Task: estimate the r²SCAN result for Sc3SnN (Pm-3m).
Answer: permittivity at 633 nm (ε1) -0.14 and permittivity at 633 nm (ε2) 8.5

Task: estimate the r²SCAN result for IrCeSi₂ (No. 63).
Answer: permittivity at 633 nm (ε1) -4.1 and permittivity at 633 nm (ε2) 18